DFT results

At the HSE06 level, rhombohedral Bi<sub>2</sub>CaTe<sub>4</sub> (space group R-3m, #166) shows a theoretical smallest direct band-gap energy E<sub>g</sub>,dir of 1.11 eV.

According to r²SCAN, rhombohedral KSbP<sub>2</sub>O<sub>8</sub> (space group R-3, #148) has a theoretical smallest direct band-gap energy E<sub>g</sub>,dir of 4.24 eV and a theoretical fundamental gap including spin–orbit effects of 4.07 eV.

At the r2SCANh level, α-MgH<sub>2</sub> (space group P4<sub>2</sub>/mnm, #136) shows a theoretical smallest direct band-gap energy E<sub>g</sub>,dir of 5.94 eV, a density of 1.46 g cm⁻³ and a formation energy with respect to competing phases of -274 meV per atom. In the lab, MgH2 (P42/mnm) shows a density of 1.45 g/cm³ (tetragonal, 298 K).

According to HSE06, orthorhombic NpNa<sub>2</sub>CsO<sub>5</sub> (space group Immm, #71) has a theoretical smallest direct band-gap energy E<sub>g</sub>,dir of 3.02 eV, a theoretical fundamental gap including spin–orbit effects of 2.49 eV and a theoretical E<sub>g</sub>^dir (with SOC) of 2.65 eV.

At the HSE06 level, monoclinic Na<sub>2</sub>SiSe<sub>4</sub> (space group C2/m, #12) shows a theoretical smallest direct band-gap energy E<sub>g</sub>,dir of 2.08 eV and a theoretical fundamental gap including spin–orbit effects of 1.74 eV.

At the GW (G₀W₀@r2SCAN) level, rhombohedral CrFe<sub>3</sub>Zn<sub>2</sub>O<sub>8</sub> (space group R-3m, #166) shows a theoretical smallest direct band-gap energy E<sub>g</sub>,dir of 2.27 eV, a theoretical fundamental gap including spin–orbit effects of 2.14 eV, a magnitude of the valence-band-edge exchange splitting of 0.53 eV, a CBM splitting between the two spin channels of 1.55 eV, a Z<sub>VBM</sub> of 0.65 and a quasiparticle residue at the bottom of the conduction band of 0.66.

According to HSE06, monoclinic NaGeSbO<sub>5</sub> (space group C2/c, #15) has a theoretical smallest direct band-gap energy E<sub>g</sub>,dir of 4.10 eV and a theoretical fundamental gap including spin–orbit effects of 4.10 eV.

At the HSE06 level, tetragonal LaLiSbH (space group P4/nmm, #129) shows a theoretical smallest direct band-gap energy E<sub>g</sub>,dir of 0.43 eV, a theoretical fundamental gap including spin–orbit effects of 0.31 eV and a theoretical E<sub>g</sub>^dir (with SOC) of 0.36 eV.

According to HSE06, tavorite-type LiCoSO<sub>4</sub>F has a theoretical smallest direct band-gap energy E<sub>g</sub>,dir of 4.97 eV.

At the HSE06 level, triclinic CrSiF<sub>6</sub> (space group P-1, #2) shows a theoretical smallest direct band-gap energy E<sub>g</sub>,dir of 4.19 eV.

At the r2SCAN+rVV10 level, monoclinic PbCs<sub>2</sub>I<sub>4</sub> (space group C2/m, #12) shows a theoretical smallest direct band-gap energy E<sub>g</sub>,dir of 2.94 eV and a theoretical fundamental gap including spin–orbit effects of 2.15 eV.

According to HSE06, orthorhombic AgKRbAs (space group Ama2, #40) has a theoretical smallest direct band-gap energy E<sub>g</sub>,dir of 1.91 eV and a theoretical fundamental gap including spin–orbit effects of 1.83 eV.

According to HSE06, WMo2Cl12 (space group P-31m) has a theoretical smallest direct band-gap energy E<sub>g</sub>,dir of 1.59 eV.

At the HSE06 level, orthorhombic Zr<sub>2</sub>HfN<sub>4</sub> (space group Cmcm, #63) shows a theoretical smallest direct band-gap energy E<sub>g</sub>,dir of 0.97 eV and a theoretical fundamental gap including spin–orbit effects of 0.72 eV.

At the HSE06 level, ilmenite-type ZnGeO<sub>3</sub> (space group R-3, #148) shows a theoretical smallest direct band-gap energy E<sub>g</sub>,dir of 4.61 eV and a theoretical fundamental gap including spin–orbit effects of 4.42 eV.

According to HSE06, triclinic C<sub>9</sub>H<sub>18</sub>Cl<sub>2</sub>N<sub>6</sub>OS (space group P-1, #2) has a theoretical smallest direct band-gap energy E<sub>g</sub>,dir of 3.43 eV and a theoretical fundamental gap including spin–orbit effects of 3.36 eV.